compound	space group	case	functional	remark	result
CsRbHI3	Cmcm	-	r²SCAN+rVV10	-	mean Bader basin volume V_Bader of Cs 41.5 Å3; mean Bader basin volume V_Bader of Rb 31.0 Å3; mean Bader basin volume V_Bader of H 5.5 Å3; mean Bader basin volume V_Bader of I 60.6 Å3
a-Hf–Si–N–O (18.2 at.% Hf, 18.2 at.% Si, 18.2 at.% N and 45.5 at.% O)	-	Mn_Si, ⟨…⟩ over sites	HSE06 hybrid DFT	this method failed its lab check in oxides; a learned potential made the glass; only 3 of 6 sites gave a value	Anderson effective correlation energy U for the 0 charge state 0.59 eV
YRu2Ge2	I4/mmm	-	GGA-PBEsol	without LO-TO splitting	highest optical phonon frequency at Γ 296 cm-1
CaAu3Sn	P4/nmm	119Sn Mössbauer resonance	r2SCAN meta-GGA	-	isomer shift (IS) at the Sn site relative to CaSnO3 or SnO2 1.69 mm/s; tin quadrupole splitting Δ -0.20 mm/s; EFG tensor eigenvalue V_zz for Sn 2.41 ×10²¹ V/m²; Sn quadrupolar asymmetry parameter η_Q 0.00
CaY2SnN	P4/mmm	-	r2SCAN meta-GGA	-	number of electrons in occupied 2p states per N atom 4.3; N 2p-band center vs. E_F (occupied states) -3.88 eV
TaMoIrPt	Pmmm	-	r2SCAN meta-GGA	-	N(E_F) 0.44 per eV per atom
orthorhombic beryllium silicon nitride	-	-	r2SCAN meta-GGA	-	modulus of rigidity 188 GPa; elastic modulus 446 GPa
TiVS2Te2	P-6m2	-	rVV10	-	E_form -0.74 eV/atom
L12 Ni3In	-	-2.4% [001] uniaxial strain	r2SCAN meta-GGA	without LO-TO splitting	highest optical phonon frequency at Γ 263 cm-1
Al(SeH)Se	Pma2	-	r²SCAN+rVV10	-	nearest-neighbour H–Se distance 1.51 angstrom; nearest-neighbour Al–Se distance 2.36 angstrom
amorphous Zn57Al18Si18Sn7 oxide	-	-	r²SCAN+rVV10	a learned potential made the glass	material density 4.61 g/cc
YH2(111)/Ta5Si3(110)	-	-	r²SCAN+rVV10	-	interface separation energy 2.30 J/m2; shortest interfacial contact distance 1.90 angstrom; Φ(YH2) − Φ(Ta5Si3) -1.24 eV
Al4BNPAs3	Cm	-	HSE06 hybrid DFT	-	E_form -0.28 eV/atom
I4/mmm ZrAl3(001) on Pmmn Cu3Sn(001)	-	-	r²SCAN+rVV10	-	interface separation energy 2.37 J/m2; shortest interfacial contact distance 2.65 angstrom; Φ(ZrAl3) − Φ(Cu3Sn) -0.386 eV
CsAl3Te5	P21/c	-	HSE06 hybrid DFT	-	computed smallest direct band-gap energy E_g,dir 2.78 eV
AlNbMoO7	P-3m1	-	r²SCAN+rVV10	-	D_calc 4.03 g/cc; energy relative to the most stable decomposition products 196 meV/atom; cohesive energy 6.17 eV/atom
ErPt3/InGaP2(110) stack	-	-	r²SCAN with HSE06 band edges	this method failed its lab check; 4f levels left out	n-type Schottky barrier 0.76 eV; p-type Schottky barrier 0.98 eV
ordered SnPbSe0.5Te1.5	P3m1	-	rev-vdW-DF2	-	E_form -0.18 eV/atom
calcium pentafluoroaluminate (CaAlF5)	P21/c	absolute temperature 300 K	r2SCAN meta-GGA	-	lattice contribution to the thermal conductivity parallel to a 2.2 W/m-K; κ_L along b 2.4 W/m-K; c-axis phonon thermal conductivity k_ph 3.6 W/m-K
AmSbO4	P21/c	-	r2SCAN meta-GGA	-	electron effective mass 4.30 mₑ
LiCaBi	P63mc	-	HSE06 hybrid DFT	-	computed minimum direct energy gap 1.369 eV
SrCaCuO3	C2/m	-	r²SCAN and HSE06	-	maximum polar-mode LO frequency ω_LO 675 cm-1
C15H17N3O5	P21	-	r²SCAN+rVV10	-	effective electron mass at 3° to the c direction 9.8 mₑ; electron effective mass m_e* along the b direction 13 mₑ
Zr2AuAl3	R-3m	-	r2SCAN meta-GGA	-	magnetization 0.083 T; spin polarization ratio at the Fermi level 2 %